Task: estimate the vdW-DF-cx result for RbSn2Br5 (space group I4/mcm).
Answer: volume of the unit cell (32 atoms) 998.7 Å³

Task: estimate the r²SCAN result for chalcostibite CuSbS$_{2}$.
Answer: volume of the unit cell (16 atoms) 335.8 Å³

Task: estimate the r2SCAN+rVV10 result for trigonal PtBaTeO$_{6}$ (space group P312, trigonal).
Answer: volume of the unit cell 137.8 Å³, number of formula units Z 1 and volume per atom 15.31 Å³

Task: estimate the r²SCAN result for wurtzite CdS (space group P63mc).
Answer: volume of the unit cell 101.3 Å³ and number of formula units Z 2

Task: estimate the r2SCAN+rVV10 result for BaInGeH (space group R-3m).
Answer: volume of the unit cell (hexagonal axes) 608.6 Å³ and number of atoms in the cell 24

Task: estimate the SevenNet-l3i5+D3(BJ) (machine-learned potential) result for tetragonal AsCl5FKRb2 (space group I4mm).
Answer: volume of the unit cell 581.3 Å³ and number of atoms in the cell 20

Task: estimate the r²SCAN result for RaSiN2 (space group Cmce).
Answer: volume of the unit cell (Z = 8) 517.4 Å³

Task: estimate the HSE result for TiNbCu6 (space group P4/mmm).
Answer: volume of the unit cell (Z = 1) 104.9 Å³ and volume per atom 13.11 Å³

Q: What does MACE-MPA-0 (machine-learned potential) give for triclinic Zn$_{3}$MgCd$_{2}$Se$_{6}$ (space group P1, triclinic)?
A: The volume of the unit cell (12 atoms) is 315.6 Å³.

Task: estimate the optB86b-vdW result for vacancy-ordered double perovskite SnCs$_{2}$Cl$_{6}$.
Answer: volume of the unit cell (36 atoms) 1097 Å³

Task: estimate the GGA-PBEsol result for orthorhombic CdPb$_{4}$Te$_{2}$S$_{3}$ (space group Immm, orthorhombic).
Answer: volume of the unit cell 555.0 Å³ and number of formula units Z 2

Task: estimate the r2SCAN+U result for orthorhombic NaFeSe$_{2}$O$_{6}$ (space group Pnma, orthorhombic).
Answer: volume of the unit cell 536.8 Å³ and number of formula units Z 4

Task: estimate the r²SCAN result for orthorhombic Sn$_{3}$InRh$_{2}$ (space group Fmm2, orthorhombic).
Answer: volume of the unit cell (Z = 4) 472.1 Å³ and volume per atom 19.67 Å³

Task: estimate the r2SCAN+rVV10+SOC result for hexagonal TlBr (space group P6$_{3}$/mmc, hexagonal).
Answer: volume of the unit cell 140.7 Å³ and number of formula units Z 2

Task: estimate the r²SCAN result for triclinic SrSiO$_{3}$ (space group P-1, triclinic).
Answer: volume of the unit cell 446.1 Å³ and number of atoms in the cell 30

Q: What does r²SCAN give for monoclinic Bi$_{2}$Ba$_{2}$O$_{2}$Te$_{3}$ (space group C2/m, monoclinic)?
A: The volume of the unit cell (Z = 2) is 554.4 Å³ and the volume per atom is 30.80 Å³.

Q: What does MS-B86bl give for tetragonal FeCaSb$_{2}$ (space group P4/nmm, tetragonal)?
A: The volume of the unit cell is 195.8 Å³ and the number of atoms in the cell is 8.

Task: estimate the LDA result for Ag2AlGaTe4 (space group I-4).
Answer: volume of the unit cell 469.9 Å³, number of atoms in the cell 16 and volume per atom 29.37 Å³

Task: estimate the MACE-MPA-0 (machine-learned potential) result for HfZrVN2 (space group Cm).
Answer: volume of the unit cell (20 atoms) 257.4 Å³

Task: estimate the r²SCAN result for rhombohedral ScTlO$_{2}$ (space group R-3m, rhombohedral).
Answer: volume of the unit cell (hexagonal axes, Z = 3) 175.1 Å³

Task: estimate the PW91 result for double perovskite InNaCs$_{2}$F$_{6}$.
Answer: volume of the unit cell (Z = 4) 737.1 Å³

Q: What does r²SCAN give for orthorhombic ReCaKO$_{5}$ (space group Cmcm, orthorhombic)?
A: The volume of the unit cell is 497.6 Å³ and the number of atoms in the cell is 32.

Q: What does r²SCAN give for orthorhombic RuYGe$_{2}$ (space group Immm, orthorhombic)?
A: The volume of the unit cell is 605.1 Å³, the number of formula units Z is 8 and the volume per atom is 18.91 Å³.

Task: estimate the GGA-PBE result for tetragonal Ir$_{7}$TiB (space group P4/nmm, tetragonal).
Answer: volume of the unit cell (Z = 2) 250.9 Å³